Simulation summary

Ga3CuPr2 in P6/mmm was studied in r2SCAN, where its ρ_calc equals 6.87 g/cm3, its E_hull (compound itself excluded from the hull) equals 19 meV per atom and its density of states at the Fermi level equals 0.61 per eV per atom. Cd2AgMgTe4 in Ama2 was studied in PET-MAD-S 1.6 (machine-learned potential) (remark: without LO-TO splitting), where its highest optical phonon frequency at Γ equals 245 1/cm.